DFT results

r2SCAN run on beta-NaFeO2-type MgSiN2 finished: electron effective mass mn* (density of states) = 0.36 m_0, conduction-band effective DOS at room temperature = 5.5e+18 per cm³, energy separation to the next conduction band = 1.08 eV, hole effective mass = 1.6 m_0, density-of-states mass md* for holes = 3.1 m_0, VB effective density of states at room temperature = 1.4e+20 per cm³
HSE06 run on MgKBO3 in P2_13, #198 finished: electronic contribution to the dielectric constant = 2.33, refractive index = 1.53, n_max − n_min = 0.000, below-bandgap Fresnel reflectance = 0.043, electronic polarizability = 5.79 Å³ per formula unit
a dielectric-dependent hybrid + SOC run on BaTiO3/SrSnO3, coherently strained to (001)-oriented SrSnO3 (remark: this method failed a lab check: barrier for electrons) finished: conduction band offset (SrSnO3 relative to BaTiO3) = 0.195 eV
r2SCAN+rVV10 run on Fm-3m Ba2MgWO6(110) on P-4m2 Si3Ge(112) [diamond structure (110)] finished: work of separation = 1.59 J/m^2, minimum distance across the interface d_min = 1.75 Å, interface dipole = -2.01 eV